HfTi2C3 [#156] was studied in r2SCAN meta-GGA, where its ΔH_f equals -0.39 eV atom⁻¹.
KPbLaBr6 [#163] was studied in r²SCAN+rVV10, where its bulk modulus K equals 16 GPa.